DFT results

Ni4GeSi3 in P21/m, dilute As solute | r²SCAN (remark: it replaces Ge; with a chemical potential of 0.0 eV for the replaced atom) | heat of solution from its element: 0.19 eV
TiVN2 in P4/mmm, Pd as a dilute alloying solute | r²SCAN (remark: it replaces V; with a chemical potential of -1.68 eV for the replaced atom) | heat of solution from its element: 3.37 eV